First-principles data

| Compound | Space group | System | Functional | Result |
|---|---|---|---|---|
| P21/m HfSe3(10-1) on I-42d CuGaS2(110), fit 2 | - | - | r2SCAN+rVV10 with HSE06 band edges | valence band offset of HfSe3 with respect to CuGaS2 0.818 eV; conduction band offset of HfSe3 with respect to CuGaS2 -0.540 eV |
| rubidium barium uranium sulfide (RbBaUS4) | I4mm, tetragonal | - | r2SCAN+rVV10 shifted to the HSE06 gap | long-wavelength limit of the optical refractive index n_∞ 2.31; ε_∞ 5.33; real part of the complex refractive index at 589 nm 2.54; birefringence in the long-wavelength limit 0.042; optical birefringence at 589 nm 0.016; direct-transition absorption onset at α = 1 × 10⁴ cm⁻¹ 2.43 eV |
| Li2PuAt6 | P-31m | - | r2SCAN+rVV10 | average atomic basin volume of lithium from Bader analysis 4.3 Å³; average atomic basin volume of plutonium from Bader analysis 22.2 Å³; average atomic basin volume of astatine from Bader analysis 52.6 Å³ |
| Ca-Au compound Ca2Au | I4/mmm, tetragonal | cell parameters taken from Ca2Rh | DFT-r2SCAN | ρλ along the c-axis 12.71 10⁻¹⁶ Ω m² |